DFT (r2SCAN) predicts that a (120) slab of BBrCu₂Se₃Zn (space group Pmn2₁) has a surface ionisation energy of 5.14 eV.

hybrid DFT (HSE06) predicts that a neutral Al interstitial (Alᵢ) in AlGa₄Y (space group Pmma) (48-atom host supercell) has an average DOS within approximately ±0.4 eV of the Fermi level of 0.301 states/eV per atom.

DFT (r2SCAN) predicts that ordered In₀.₅Ga₀.₅F₃ (space group P3̄1c) has a single-crystal elastic constant C11 of 69.5 GPa, a single-crystal elastic constant C12 of 17.5 GPa, a single-crystal elastic constant C13 of 35.8 GPa, a single-crystal elastic constant C33 of 115 GPa, a single-crystal elastic constant C44 of 56.5 GPa and a single-crystal elastic constant C15 of -10.7 GPa.

hybrid DFT (HSE06) gives LaPdMnGe2 (space group I-4m2) (at 5 GPa) a lowest q = 0 optical phonon frequency ν_opt (minus sign if imaginary) of 89.73 cm⁻¹.

DFT (r2SCAN) gives La₈SiZn₂ (space group C2/m) a mean atomic volume of 30.7 Å³ per atom.

r2SCAN+rVV10 predicts that Os(0001) on Sr-ended SrHfO3(010) (orthorhombic perovskite structure) (remark: this method failed a lab check: a work of adhesion's change between two substrates) has a separation work of 0.95 J m⁻², a work of adhesion (limited to the metal's work of cohesion) of 0.95 J m⁻² and a θ_c of 138 °.

DFT (r2SCAN) predicts that MgN₂Zr (space group R3̄m) has an rms thermal displacement of Mg atoms parallel to c at 298 K of 0.067 angstrom, a Mg RMS displacement ⊥ c at 298 K of 0.078 angstrom, an rms thermal displacement of Zr atoms parallel to c at 298 K of 0.064 angstrom, a Zr RMS displacement ⊥ c at 298 K of 0.052 angstrom, an rms thermal displacement of N atoms parallel to c at 298 K of 0.063 angstrom and a N RMS displacement ⊥ c at 298 K of 0.062 angstrom.

DFT (r2SCAN) gives a (011̄2) slab of 3R-CuO₂Rh (top layer O, then CuRh, from the bulk band edges) a conduction band minimum below the vacuum level of 3.99 eV.

r2SCAN + spin-orbit coupling gives AlNi₁₅Zn₄ (space group P4/mmm) a MAE/V of -0.061 MJ/m³, a magneto-crystalline anisotropy energy E_MCA of -0.0056 meV per magnetic atom and a spin-only magnetisation of 0.35 T.

DFT (r2SCAN) gives AuCuSc₂ (space group Fm3̄m) a volume-specific absorption cross-section σ_abs/V of a small sphere in H₂O (400–700 nm) of 26 μm²/μm³ and a volume-specific absorption cross-section σ_abs/V of a small sphere in H₂O (700–1350 nm) of 9.5 μm²/μm³.

RPBE predicts that EuK₂Se₅Si (space group P2₁/c) has a unit-cell parameter a of 12.097 angstrom, a cell length b of 10.309 angstrom, a lattice parameter c of 9.265 angstrom and a β angle of 91.21 °.

DFT (r2SCAN) predicts that Ag2BiSbSe4 (space group Imma) has an electron mass parallel to the a-axis of 0.24 m_e, an effective mass of electrons along the crystallographic b axis of 0.24 m_e and an electron mass parallel to the c-axis of 0.25 m_e.